{"formula": "Pt2In3Ga", "sg": "Pn-3m", "xc": "N12", "unit-cell volume [Å³]": 248.3, "number of atoms in the cell": 12, "volume per atom [Å³]": 20.69}
{"formula": "LiSr4Ag3", "sg": "Pmm2", "xc": "r²SCAN+rVV10", "unit-cell volume [Å³]": 257.8, "number of formula units Z": 1}
{"formula": "Pt4GeSi3", "sg": "Pmn2_1", "xc": "PBEsol", "unit-cell volume (16 atoms) [Å³]": 243.6, "volume per atom [Å³]": 15.22}
{"formula": "In2GaSbAs2", "sg": "P3m1", "xc": "MACE-MPA-0 (machine-learned potential)", "unit-cell volume (6 atoms) [Å³]": 179.7}